Simulation summary

monoclinic TlCo(SO4)2 (space group C2/m, No. 12); r2SCAN+U; energy of formation: -1.45 eV per atom